Simulation summary

## ZrO₂(100) (P4₂/nmc) on Bi₂GeO₅(100) (Cmc2₁)
r2SCAN+rVV10 results
work of separation: 1.61 J/m^2
minimum atom–atom distance between film and substrate: 2.11 Å
interface dipole barrier: -1.41 eV